First-principles data

tetragonal VFeAsO6 in P4_2nm, #102 was studied in r2SCAN+U, where its phonon contribution to the entropy (T = 50 K) equals 3.6 J/(mol K), its phonon contribution to the entropy (T = 100 K) equals 20.7 J/(mol K), its phonon contribution to the entropy (T = 200 K) equals 76.5 J/(mol K), its phonon contribution to the entropy (T = 298 K) equals 132.3 J/(mol K), its phonon contribution to the entropy (T = 600 K) equals 261.0 J/(mol K) and its phonon contribution to the entropy (T = 1000 K) equals 369.0 J/(mol K).

Within r2SCAN, harmonic, tetragonal AlGaIr2 in P4/mmm, #123 is found to have an upper-to-lower edge frequency ratio of the lowest phonon band gap (r2SCAN, 1 if no gap) of 1.13, a zero-point energy (ZPE) calculated with r2SCAN of 34.5 meV atom⁻¹ and a vib. entropy (298 K, r2SCAN) of 126.8 J/(mol K).

orthorhombic Nd3SbO7 in Cmcm, #63 was studied in r2SCAN, where its molar heat capacity at constant volume at 50 K equals 42 J/(mol K), its molar heat capacity at constant volume at 100 K equals 99 J/(mol K), its molar heat capacity at constant volume at 200 K equals 179 J/(mol K), its molar heat capacity at constant volume at 298 K equals 219 J/(mol K), its molar heat capacity at constant volume at 600 K equals 257 J/(mol K) and its molar heat capacity at constant volume at 1000 K equals 268 J/(mol K).

Within PET-OMAD-S (machine-learned potential), L12 SnPd3 in Pm-3m, #221 is found to have an average linear thermal expansion coefficient at 300 K of 12.91 10⁻⁶/K, a Grüneisen constant γ at 300 K of 2.478, a C_p at 300 K of 99.00 J/(mol K) and a third-law entropy at 298.15 K of 152.36 J/(mol K). In the lab, SnPd3 (Pm-3m) shows a linear thermal expansion coefficient of 12.8 10⁻⁶/K (293 K).

tetragonal Hg2CuBS4 in I-4, #82 was studied in r2SCAN, where its lowest zone-center optical phonon frequency (negative if imaginary) equals 34.20 cm^-1, its average linear thermal expansion coefficient at 300 K equals 9.066 10⁻⁶/K, its Grüneisen constant γ at 300 K equals 1.168, its C_p at 300 K equals 175.20 J/(mol K) and its third-law entropy at 298.15 K equals 260.72 J/(mol K).

hexagonal AlTi5Ge3 in P6_3/mcm, #193 was studied in r2SCAN, where its E above hull equals 85 meV atom⁻¹, its crystal binding energy relative to isolated atoms equals 4.91 eV/atom, its DOS at E_F equals 0.66 per eV per atom, its bare linear specific-heat coefficient γ_b equals 14.04 mJ/(mol K²) and its ρ equals 5.71 g/cm³.

Within r2SCAN, tetragonal NdS2 in P4/nmm, #129 is found to have an E above hull of 94 meV atom⁻¹, a DOS at E_F of 0.15 per eV per atom, a bare linear specific-heat coefficient γ_b of 1.08 mJ/(mol K²) and a ρ of 5.33 g/cm³. When NdS2 (tetragonal) is measured, the density is 5.34 g/cm³.

Within r2SCAN, rhombohedral ScNb3P6O24 in R3, #146 is found to have a phonon contribution to the entropy (T = 50 K) of 41 J/(mol K), a phonon contribution to the entropy (T = 100 K) of 139 J/(mol K), a phonon contribution to the entropy (T = 200 K) of 354 J/(mol K), a phonon contribution to the entropy (T = 298 K) of 547 J/(mol K), a phonon contribution to the entropy (T = 600 K) of 996 J/(mol K) and a phonon contribution to the entropy (T = 1000 K) of 1387 J/(mol K).

Within r2SCAN, antifluorite Ir2P is found to have a molar heat capacity at constant volume at 50 K of 18.6 J/(mol K), a molar heat capacity at constant volume at 100 K of 40.8 J/(mol K), a molar heat capacity at constant volume at 200 K of 60.9 J/(mol K), a molar heat capacity at constant volume at 298 K of 67.8 J/(mol K), a molar heat capacity at constant volume at 600 K of 72.9 J/(mol K) and a molar heat capacity at constant volume at 1000 K of 74.1 J/(mol K).

Within r2SCAN+U, triclinic Ba7CrB6O18 in P-1, #2 is found to have a molar heat capacity at constant volume at 50 K of 141 J/(mol K), a molar heat capacity at constant volume at 100 K of 291 J/(mol K), a molar heat capacity at constant volume at 200 K of 461 J/(mol K), a molar heat capacity at constant volume at 298 K of 554 J/(mol K), a molar heat capacity at constant volume at 600 K of 698 J/(mol K) and a molar heat capacity at constant volume at 1000 K of 755 J/(mol K).

Within PBEsol+DMFT, TaRh in Pm-3m is found to have a Sommerfeld coefficient γ of 6.754 mJ/(mol K²).

orthorhombic Pt2NiSr2 in Immm, #71 was studied in r2SCAN, where its E above hull equals 59 meV atom⁻¹, its crystal binding energy relative to isolated atoms equals 4.58 eV/atom, its DOS at E_F equals 0.45 per eV per atom, its bare linear specific-heat coefficient γ_b equals 5.30 mJ/(mol K²), its ρ equals 9.34 g/cm³ and its formation energy with SOC equals -0.637 eV/atom.

Within r2SCAN, Na2Cu2Si4O11 in P-1 is found to have a phonon contribution to the entropy (T = 50 K) of 23 J/(mol K), a phonon contribution to the entropy (T = 100 K) of 82 J/(mol K), a phonon contribution to the entropy (T = 200 K) of 213 J/(mol K), a phonon contribution to the entropy (T = 298 K) of 327 J/(mol K), a phonon contribution to the entropy (T = 600 K) of 587 J/(mol K) and a phonon contribution to the entropy (T = 1000 K) of 808 J/(mol K).

Within r2SCAN, TiCu2Au3 in P4/mmm is found to have an E above hull of 64 meV atom⁻¹, a crystal binding energy relative to isolated atoms of 3.99 eV/atom, a DOS at E_F of 0.46 per eV per atom, a bare linear specific-heat coefficient γ_b of 6.48 mJ/(mol K²), a ρ of 13.83 g/cm³ and a formation energy with SOC of -0.223 eV/atom.

Within r2SCAN, orthorhombic CuTmS2 in Pnma, #62 is found to have a phonon contribution to the entropy (T = 50 K) of 18.0 J/(mol K), a phonon contribution to the entropy (T = 100 K) of 49.6 J/(mol K), a phonon contribution to the entropy (T = 200 K) of 100.8 J/(mol K), a phonon contribution to the entropy (T = 298 K) of 136.4 J/(mol K), a phonon contribution to the entropy (T = 600 K) of 203.2 J/(mol K) and a phonon contribution to the entropy (T = 1000 K) of 253.6 J/(mol K).

Within r2SCAN, monoclinic PtCuBa3O6 in C2/c, #15 is found to have a molar heat capacity at constant volume at 50 K of 56 J/(mol K), a molar heat capacity at constant volume at 100 K of 120 J/(mol K), a molar heat capacity at constant volume at 200 K of 195 J/(mol K), a molar heat capacity at constant volume at 298 K of 230 J/(mol K), a molar heat capacity at constant volume at 600 K of 262 J/(mol K) and a molar heat capacity at constant volume at 1000 K of 270 J/(mol K).

CePt2Zn in P63/mmc was studied in r2SCAN, where its E above hull equals 17 meV atom⁻¹, its crystal binding energy relative to isolated atoms equals 5.17 eV/atom, its DOS at E_F equals 1.19 per eV per atom, its bare linear specific-heat coefficient γ_b equals 11.20 mJ/(mol K²), its ρ equals 12.66 g/cm³ and its formation energy with SOC equals -0.938 eV/atom.

tetragonal Al2BeSiN4 in I-4, #82 was studied in r2SCAN, harmonic, at constant volume, where its C_v (r2SCAN, harmonic, T = 298 K) equals 110.4 J/(mol K).

orthorhombic V2GaS4 in Imm2, #44 was studied in r2SCAN, where its E above hull equals 239 meV atom⁻¹, its crystal binding energy relative to isolated atoms equals 4.33 eV/atom, its DOS at E_F equals 0.20 per eV per atom, its bare linear specific-heat coefficient γ_b equals 3.29 mJ/(mol K²) and its ρ equals 3.76 g/cm³.

cubic Cd3RbCs4F12 in Im-3m, #229 was studied in r2SCAN, where its E above hull equals 19 meV atom⁻¹, its crystal binding energy relative to isolated atoms equals 3.49 eV/atom, its DOS at E_F equals 0.23 per eV per atom, its bare linear specific-heat coefficient γ_b equals 11.0 mJ/(mol K²) and its ρ equals 5.03 g/cm³.

Within r2SCAN, cubic Pu3CuK4O12 in Im-3m, #229 is found to have an E above hull of 73 meV atom⁻¹, a crystal binding energy relative to isolated atoms of 4.88 eV/atom, a DOS at E_F of 0.18 per eV per atom, a bare linear specific-heat coefficient γ_b of 8.6 mJ/(mol K²), a ρ of 6.40 g/cm³ and a formation energy with SOC of -2.399 eV/atom.

Within r2SCAN+rVV10, tetragonal AuKSe2 in P4/mbm, #127 is found to have a phonon contribution to the entropy (T = 50 K) of 27.6 J/(mol K), a phonon contribution to the entropy (T = 100 K) of 68.8 J/(mol K), a phonon contribution to the entropy (T = 200 K) of 127.6 J/(mol K), a phonon contribution to the entropy (T = 298 K) of 165.2 J/(mol K), a phonon contribution to the entropy (T = 600 K) of 233.6 J/(mol K) and a phonon contribution to the entropy (T = 1000 K) of 284.0 J/(mol K).

Within r2SCAN+DMFT at 600 K with a fixed double counting, rhombohedral ZnNiSr2 in R3m, #160 (double counting: fixed, bands: r2scan, kelvin: 600) is found to have a share of the density of states projected onto magnetic ions at the poorer gap edge in dynamical mean-field theory (0 if there is no gap or a wide band sets it) of 0.00 % and an electronic heat capacity coefficient by DMFT of 5.68 mJ/(mol K²).

amorphous Si91Zr9 oxynitride with 50% N was studied in r2SCAN+rVV10 (remark: a learned potential made the glass), where its S_vib(300 K) equals 1.47 k_B per atom and its E_ZPE equals 105 meV atom⁻¹.

Within r2SCAN+U, Mg2ScMoO6 in P1 is found to have a phonon contribution to the entropy (T = 50 K) of 4 J/(mol K), a phonon contribution to the entropy (T = 100 K) of 27 J/(mol K), a phonon contribution to the entropy (T = 200 K) of 96 J/(mol K), a phonon contribution to the entropy (T = 298 K) of 162 J/(mol K), a phonon contribution to the entropy (T = 600 K) of 310 J/(mol K) and a phonon contribution to the entropy (T = 1000 K) of 431 J/(mol K).

hexagonal Zn3Cu2Y in P6/mmm, #191 was studied in r2SCAN, where its E above hull equals 0.0 meV atom⁻¹, its crystal binding energy relative to isolated atoms equals 3.06 eV/atom, its DOS at E_F equals 0.44 per eV per atom, its bare linear specific-heat coefficient γ_b equals 6.30 mJ/(mol K²) and its ρ equals 7.29 g/cm³.

Within r2SCAN, Au3In2 with Cu on 6 of 12 Au sites (remark: it fails the test of stability) is found to have a reaction volume change ΔV/V_0 (elements → compound) of -1.36 %, a formation energy (E_form) of -0.122 eV/atom and a signed distance to the convex hull of competing phases (negative if stable) of 0.082 eV/atom.

Within r2SCAN, Pt2MnAl in P4/mmm is found to have an E above hull of 20 meV atom⁻¹, a crystal binding energy relative to isolated atoms of 5.46 eV/atom, a DOS at E_F of 0.18 per eV per atom, a bare linear specific-heat coefficient γ_b of 1.72 mJ/(mol K²), a ρ of 13.52 g/cm³ and a formation energy with SOC of -0.890 eV/atom.

Within PBEsol+DMFT, L12 Pd3V (under biaxial strain of +2.4% in the (111) plane, other dimensions fixed) (remark: not the ground state) is found to have a Sommerfeld coefficient γ of 82.96 mJ/(mol K²).

Within r2SCAN, MgAg6Zn in P4/mmm is found to have an E above hull of 12 meV atom⁻¹, a crystal binding energy relative to isolated atoms of 2.62 eV/atom, a DOS at E_F of 0.28 per eV per atom, a bare linear specific-heat coefficient γ_b of 5.28 mJ/(mol K²) and a ρ of 9.02 g/cm³.

tetragonal SnMnO4 in I-4m2, #119 was studied in r2SCAN+U, where its E above hull equals 147 meV atom⁻¹, its DOS at E_F equals 0.017 per eV per atom, its bare linear specific-heat coefficient γ_b equals 0.24 mJ/(mol K²), its ρ equals 5.46 g/cm³ and its formation energy with SOC equals -1.758 eV/atom.

Within PBEsol+DMFT, orthorhombic VSrS3 in Cmc2_1, #36 is found to have a Sommerfeld coefficient γ of 23.000 mJ/(mol K²).